DFT results

r2SCAN predicts that LaMn4Sn6 [I-42m] has a Mn-site μ_spin magnitude (incl. SOC) of 3.38 μ_B.

r2SCAN predicts that NiPt4Au [P4/mmm, No. 123] has a Ni-site μ_spin magnitude (incl. SOC) of 1.04 μ_B and a net μ_spin (SOC) of 1.79 μB per formula unit.

r2SCAN+U gives CeCmV2O8 [I-4m2] a Ce-site μ_spin magnitude (incl. SOC) of 0.91 μ_B, a size of the spin moment μ_S per curium atom with spin-orbit interaction included of 6.28 μ_B and a net μ_spin (SOC) of 7.82 μB per formula unit.

r2SCAN predicts that CrNi2Ir [I-4m2, No. 119] has a Cr-site μ_spin magnitude (incl. SOC) of 2.26 μ_B.

r2SCAN predicts that FeNi12Sn3 [P4/mmm, No. 123] has a Fe-site μ_spin magnitude (incl. SOC) of 3.23 μ_B and a net μ_spin (SOC) of 5.99 μB per formula unit.

r2SCAN gives TlCrS2 [R3m] a Cr-site μ_spin magnitude (incl. SOC) of 2.82 μ_B and a net μ_spin (SOC) of 3.00 μB per formula unit.

r2SCAN+rVV10 gives Rb2ScU2S6 [C2/m, No. 12] a U-site μ_spin magnitude (incl. SOC) of 2.08 μ_B and a net μ_spin (SOC) of 4.76 μB per formula unit.

r2SCAN gives Ca2FeIr4Ge3 [P-4m2, No. 115] a Fe-site μ_spin magnitude (incl. SOC) of 3.10 μ_B.

r2SCAN gives Lu6FeSb2 [P-62m] a Fe-site μ_spin magnitude (incl. SOC) of 2.41 μ_B and a net μ_spin (SOC) of 0.91 μB per formula unit.

r2SCAN gives Co2Ni4Pt3 [C2/m] a Co-site μ_spin magnitude (incl. SOC) of 2.12 μ_B, a Ni-site μ_spin magnitude (incl. SOC) of 0.85 μ_B, a Pt-site μ_spin magnitude (incl. SOC) of 0.38 μ_B and a net μ_spin (SOC) of 8.18 μB per formula unit.

r2SCAN gives Mn2PtAu4 [C2/m, No. 12] a Mn-site μ_spin magnitude (incl. SOC) of 4.19 μ_B, a Pt-site μ_spin magnitude (incl. SOC) of 0.14 μ_B and a net μ_spin (SOC) of 8.69 μB per formula unit.

r2SCAN gives VIrGa [P-62m, No. 189] a V-site μ_spin magnitude (incl. SOC) of 0.79 μ_B.